{"formula": "barium niobium oxide BaNb5O8", "sg": "P4/m", "xc": "r2SCAN+DMFT at 600 K, paramagnetic", "DFT+DMFT mass enhancement factor": 1.10, "DMFT electronic specific heat coefficient per formula unit [mJ/(mol K²)]": 4.9, "maximum DMFT instantaneous local moment √⟨m_z²⟩ [μ_B]": 1.53, "largest long-lived local moment along one axis in paramagnetic DMFT [μ_B]": 0.07, "PM-state E_gap (DMFT) [eV]": 0.0}